Computed values

MACE-MPA-0 (machine-learned potential) gives MgGa2HfO6 (R3) an incompressibility of 159 GPa.
r2SCAN+U predicts that VO2 (P1) has an E_f of -2.43 eV/atom. Experimentally, V2O4 (P21/c) has a formation enthalpy of -342 kcal/mol (298 K).
HSE06 hybrid DFT gives Sr3Te2Se(10-12) surface (P-3m1) (Sr3Te2Se-terminated, with Sr3Te2Se beneath, from the bulk band edges) a surface EA of 2.35 eV.
r2SCAN meta-GGA predicts that Ca4MgIn3 (R-3m) has a shear modulus of 22.3 GPa, an elastic modulus of 55.3 GPa, a negative ratio of transverse to axial strain of 0.24, a mass per unit volume of 3.83 g/cc, a bulk modulus of elasticity of 35.2 GPa and a universal anisotropy index A^U of 2.7.
MACE-MPA-0 (machine-learned potential) predicts that Co5NiPt2 (Amm2) has an average volume per atom of 12.3 Å³/atom.
r2SCAN meta-GGA gives CaB4 (Pnma) a mass per unit volume of 2.82 g/cc, a signed distance to the hull of all other phases (positive above) of 79 meV per atom, a cohesive energy Ec of 5.74 eV/atom and a density of states at the Fermi level of 0.01 per eV per atom.
r2SCAN+rVV10 predicts that Ba3LaInS6 (R-3c) has a K/G of 1.77, a longitudinal speed of sound of 4.44 km s⁻¹, a shear wave velocity of 2.52 km s⁻¹, an average sound speed v_avg of 2.80 km s⁻¹, a characteristic Debye temperature Θ of 277 K and a minimum lattice contribution to the thermal conductivity of 0.58 W/mK.
r2SCAN+U predicts that LaCoSeO6 (P312) (at 300 K) has an upper cut-off frequency enclosing 50% of the integrated spectral thermal conductivity κ(ω) for 100 nm grains of 99 cm⁻¹ and an upper cut-off frequency enclosing 90% of the integrated spectral thermal conductivity κ(ω) for 100 nm grains of 351 cm⁻¹.
SCAN predicts that NaCuHgSiS4 (I-4) (on the lattice of CuAgHgSiS4) has a computed energy band gap of 0.91 eV.
r2SCAN meta-GGA predicts that La5PtIn2 (Pbam) has a La–Pt nearest-neighbor distance of 2.86 angstrom and a La–In nearest-neighbor distance of 3.36 angstrom.
DD-RSH-CAM gives O vacancy in Na3VO4·3H2O (R3) (site 3a at 0 0 0.81) (remark: further charges may be stable) a (+/0) CTL below the CBM of 3.25 eV.
r2SCAN meta-GGA gives Ag3AuS2 (R32) a me* of 0.53 m₀.
r2SCAN meta-GGA predicts that Hf(AsO4)F (C2/m) has an E_f of -2.63 eV/atom.
r2SCAN+rVV10 gives Ca2BN (Pnma) (temperature: 300, grain: 20) a τ_4ph⁻¹/τ_tot⁻¹ for heat-carrying modes (r2SCAN-BTE, T = 300 K) of 16.8 % and a MFP below which phonons contribute 50% of κ_lat at 300 K (r²SCAN, BTE) of 14.9 nm.
vdW-DF-cx predicts that Ta4AlC3 MAX phase (remark: without LO-TO splitting) has a highest optical phonon frequency at Γ of 688 cm⁻¹. In the lab, it shows a highest zone-centre phonon of 685 cm⁻¹ (α, highest Raman-active mode, E1g, Raman spectroscopy).
r2SCAN+rVV10 gives P63/mcm Zr5Al3C(10-10) on Fm-3m CoSi2(111) a work per unit area to separate the interface into two free surfaces of 3.11 J m⁻², a shortest nearest-neighbor distance across the interface of 2.32 angstrom and a contact potential difference (CPD) of -0.654 eV.
r2SCAN meta-GGA gives YNi6Pt6 (Immm) an yttrium site moment of -0.04 μB.
RPBE predicts that Na2Ti3O7 (P2_1/m) (remark: the highest of several in any direction) has a longitudinal optical phonon frequency at the Γ point of 891 cm⁻¹.
r2SCAN with HSE06 band edges predicts that an O vacancy (V_O) in alpha-ZrW2O8 (site 4a at 0.48 0.48 0.48) (remark: further charges may be stable) has an emission FWHM at 300 K for hole capture in charge state +1 of 0.82 eV.
r2SCAN+rVV10 gives Hf9Mo4Co (P6_3/mmc) a mass per unit volume of 12.61 g/cc, a signed distance to the hull of all other phases (positive above) of -17 meV per atom, a cohesive energy Ec of 6.52 eV/atom and a density of states at the Fermi level of 0.86 per eV per atom.
r2SCAN+U predicts that KLiUBr6 (P-31c) has a Li–Br nearest-neighbor distance of 2.78 angstrom, a U–Br nearest-neighbor distance of 2.79 angstrom and a K–Br nearest-neighbor distance of 3.29 angstrom.
r2SCAN meta-GGA predicts that AgRhF6 (P-1) has a Rh–F nearest-neighbor distance of 1.88 angstrom and an Ag–F nearest-neighbor distance of 2.15 angstrom.
DFT (PBEsol) predicts that PbH4O2BrCl (Cm) has a lowest optical phonon frequency at Γ (imaginary shown as negative) of 30.70 cm⁻¹, an average high-frequency dielectric constant of 3.021 and an orientationally averaged refractive index in the long-wavelength limit of 1.738.
r2SCAN+rVV10 predicts that SrYbI2F2 (P4mm) has a distance to the convex hull of 12 meV per atom, a cohesive energy Ec of 4.53 eV/atom, a mass per unit volume of 6.08 g/cc and a ΔEf with SOC of -3.017 eV/atom.